Calculated properties

Formula & Space group & Theory & Result \\
\hline
Sr₄Pt₂Ag & R3̄m, rhombohedral & r2SCAN meta-GGA & Bader partial charge averaged over Sr sites 1.27 e; Bader partial charge averaged over Pt sites -2.08 e; Bader partial charge averaged over Ag sites -0.91 e \\
BaAgSeF & P4/nmm & r2SCAN meta-GGA & Bader partial charge averaged over Ag sites 0.24 e; Bader partial charge averaged over Ba sites 1.59 e; Bader partial charge averaged over Se sites -0.98 e; Bader partial charge averaged over F sites -0.86 e \\
PbCrPuO₆ & P3̄1c, trigonal & r2SCAN+U & Bader partial charge averaged over Pb sites 1.57 e; Bader partial charge averaged over Cr sites 1.90 e; Bader partial charge averaged over Pu sites 2.71 e; Bader partial charge averaged over O sites -1.03 e \\
Ti₈Bi₂Te & C2/m, monoclinic & r2SCAN meta-GGA & Bader partial charge averaged over Ti sites 0.51 e; Bader partial charge averaged over Bi sites -1.34 e; Bader partial charge averaged over Te sites -1.40 e \\
Ti₄GaN₂ & Cmcm, orthorhombic & r2SCAN meta-GGA & Bader partial charge averaged over Ti sites 1.35 e; Bader partial charge averaged over Ga sites -1.60 e; Bader partial charge averaged over N sites -1.91 e \\
Nb6PdAu & Pm-3 & r2SCAN meta-GGA & Bader partial charge averaged over Nb sites 0.56 e; Bader partial charge averaged over Pd sites -1.54 e; Bader partial charge averaged over Au sites -1.82 e \\
Sc3BiSb2 & C2/c & r2SCAN+rVV10 & Bader partial charge averaged over Sc sites 1.57 e; Bader partial charge averaged over Bi sites -1.48 e; Bader partial charge averaged over Sb sites -1.61 e \\
CaAu₂ZnAl & I4̄m2, tetragonal & r2SCAN meta-GGA & Bader partial charge averaged over Ca sites 1.46 e; Bader partial charge averaged over Au sites -1.70 e; Bader partial charge averaged over Zn sites 0.29 e; Bader partial charge averaged over Al sites 1.65 e \\
Hf₃TaN₂ & Cmcm, orthorhombic & r2SCAN meta-GGA & Bader partial charge averaged over Hf sites 1.25 e; Bader partial charge averaged over Ta sites 0.20 e; Bader partial charge averaged over N sites -1.97 e \\
La5Ga4Al & P4/mmm & r2SCAN meta-GGA & Bader partial charge averaged over La sites 1.18 e; Bader partial charge averaged over Ga sites -1.20 e; Bader partial charge averaged over Al sites -1.10 e \\
CaAu₇In₂Si₂ & C2/m, monoclinic & r2SCAN meta-GGA & Bader partial charge averaged over Ca sites 1.51 e; Bader partial charge averaged over Au sites -0.73 e; Bader partial charge averaged over In sites 0.75 e; Bader partial charge averaged over Si sites 1.03 e \\
Ca₂AuIn₈ & P4/mmm, tetragonal & r2SCAN meta-GGA & Bader partial charge averaged over Ca sites 1.30 e; Bader partial charge averaged over Au sites -1.10 e; Bader partial charge averaged over In sites -0.19 e \\